Formula	Space group	Method	Unit cell volume [Å³]	Number of atoms in the cell
Zr4Zn6Al3Sn3	Fmmm	DFT-PBEsol	1121	64